DFT results

When Ca<sub>2</sub>S<sub>2</sub>Te<sub>2</sub>Th (Cmmm) is calculated with DFT-r2SCAN, the formation energy is -1.97 eV per atom.

When AuFePd<sub>3</sub> (C2/c) is calculated with DFT-r2SCAN, the formation energy is -0.12 eV per atom.